Crystal	Space group	System	Method	Lowest optical phonon at the zone centre (negative if imaginary) [cm⁻¹]	Mean electronic relative permittivity	Long-wavelength refractive index (mean over directions)
orthorhombic Rb3Br2Cl	Cmcm	on the lattice of Cs3Br2Cl	GGA-PBEsol	10.84	2.353	1.534